First-principles data

compound  space group  case  functional  result
Au2ZnSnS3Te  Cm  -  DFT (r2SCAN)  lowest optical phonon at the zone centre (negative if imaginary) -28.75 cm⁻¹
B3AlP3As  Amm2  at a pressure of 3 GPa  DFT (r2SCAN)  lowest optical phonon at the zone centre (negative if imaginary) 74.78 cm⁻¹
delafossite LaCuO2  R-3m  +3% uniaxial strain along [11-20]  DFT-LDA  lowest optical phonon at the zone centre (negative if imaginary) 115.4 cm⁻¹
barium palladium germanide (BaPdGe3)  I4mm  -  hybrid DFT (HSE06)  lowest optical phonon at the zone centre (negative if imaginary) 98.69 cm⁻¹
intermetallic Ni4Au  R-3m  at a pressure of 8 GPa  DFT (r2SCAN)  lowest optical phonon at the zone centre (negative if imaginary) 59.63 cm⁻¹
SrPdSi3  I4mm  -  DFT (PBEsol)  lowest optical phonon at the zone centre (negative if imaginary) 127.7 cm⁻¹
FeSi-type ruthenium monosilicide  P213  +0.5% strain applied along the [110] axis  PET-MAD-S 1.6 (machine-learned potential)  lowest optical phonon at the zone centre (negative if imaginary) 136.3 cm⁻¹
2H-tungsten diselenide  P63/mmc  applied [1-100]–[11-20] shear of +6.75%  GFN1-xTB (tight binding)  lowest optical phonon at the zone centre (negative if imaginary) 21.52 cm⁻¹
Sc3GeO  Pm-3m  -  DFT-LDA  lowest optical phonon at the zone centre (negative if imaginary) 140.1 cm⁻¹
calcium lead tin telluride (CaPb2SnTe4)  P2/m  -  DFT (PBEsol)  lowest optical phonon at the zone centre (negative if imaginary) 26.44 cm⁻¹
lanthanum indium germanide (La2InGe)  P4/mmm  -  hybrid DFT (HSE06)  lowest optical phonon at the zone centre (negative if imaginary) 59.00 cm⁻¹
Na2RaSiS4  I-42m  -  DFT (r2SCAN)  lowest optical phonon at the zone centre (negative if imaginary) 75.71 cm⁻¹; mean electronic relative permittivity 3.902; long-wavelength refractive index (mean over directions) 1.975; birefringence (extraordinary less ordinary index) 0.046
Cs2PtCl2Br2  Pmm2  -  DFT (PBEsol)  lowest optical phonon at the zone centre (negative if imaginary) 50.09 cm⁻¹; mean electronic relative permittivity 2.874; long-wavelength refractive index (mean over directions) 1.695
MgAl4As4Se  R3m  -  DFT (PBEsol)  lowest optical phonon at the zone centre (negative if imaginary) 37.99 cm⁻¹; mean electronic relative permittivity 8.576; long-wavelength refractive index (mean over directions) 2.929
Nb4B2SnP  P-6m2  -  DFT (PBEsol)  lowest optical phonon at the zone centre (negative if imaginary) 91.77 cm⁻¹; resistivity from phonons at 300 K (in the basal plane) 22.43 μΩ cm; resistivity from phonons at 300 K (along c) 22.28 μΩ cm; electron-phonon coupling constant λ 0.253; electrons' mean free path at 300 K 8.916 nm
Cd2Zn3S2Se3  Imm2  +1% biaxial strain in the (001) plane  DFT (r2SCAN)  lowest optical phonon at the zone centre (negative if imaginary) 35.82 cm⁻¹; mean electronic relative permittivity 6.129; long-wavelength refractive index (mean over directions) 2.476
titanium tin selenide (Ti2SnSe6)  P-3m1  same cell size and shape as Hf2SnSe6  rVV10  lowest optical phonon at the zone centre (negative if imaginary) -37.20 cm⁻¹
La2AsTe  P4/mmm  same cell size and shape as La2AsSe  DFT (PBEsol)  lowest optical phonon at the zone centre (negative if imaginary) 62.58 cm⁻¹
Fe7Al2  P-3m1  -  hybrid DFT (HSE06)  lowest optical phonon at the zone centre (negative if imaginary) 96.10 cm⁻¹
intermetallic Nb2RuNiSn2  I-42d  -  DFT (r2SCAN)  lowest optical phonon at the zone centre (negative if imaginary) 93.77 cm⁻¹
intermetallic ZrIrCoAl  F-43m  (001) plane strained biaxially by +1.2%  MACE-MPA-0 (machine-learned potential)  lowest optical phonon at the zone centre (negative if imaginary) 150.5 cm⁻¹
BaCa2MgSi2O8  P-3  -  hybrid DFT (HSE06)  lowest optical phonon at the zone centre (negative if imaginary) 79.94 cm⁻¹
Zr2BC  Amm2  -  DFT (r2SCAN)  lowest optical phonon at the zone centre (negative if imaginary) 200.7 cm⁻¹
ZrS2 (zirconium disulfide)  R-3m  -  rVV10  lowest optical phonon at the zone centre (negative if imaginary) 19.98 cm⁻¹
zirconium palladium oxide (ZrPd2O6)  P-31m  -  SevenNet-l3i5 (machine-learned potential)  lowest optical phonon at the zone centre (negative if imaginary) 152.3 cm⁻¹
SeO2  Pmc21  -  rVV10  lowest optical phonon at the zone centre (negative if imaginary) 28.65 cm⁻¹
SrMg2Sn2  I4/mmm  +2.4% uniaxial strain along [110], other dimensions held  DFT (PBEsol)  lowest optical phonon at the zone centre (negative if imaginary) 36.77 cm⁻¹
intermetallic Cu4PtAl5  P4/mmm  -  PET-MAD-S 1.6 (machine-learned potential)  lowest optical phonon at the zone centre (negative if imaginary) 65.84 cm⁻¹
intermetallic ZrVGa  I4/mmm  -  DFT (PBEsol)  lowest optical phonon at the zone centre (negative if imaginary) 112.5 cm⁻¹
RbTlCuAuI4  C2  ε = +1% along [100], all other strain components zero  HSE12s  lowest optical phonon at the zone centre (negative if imaginary) 19.37 cm⁻¹
MgLa2SnO6  R-3  -  DFT (r2SCAN)  lowest optical phonon at the zone centre (negative if imaginary) -29.34 cm⁻¹
yttrium bismuth oxide (Y2BiO2)  I4/mmm  (100) plane strained biaxially by +2.4%  DFT (r2SCAN)  lowest optical phonon at the zone centre (negative if imaginary) 49.86 cm⁻¹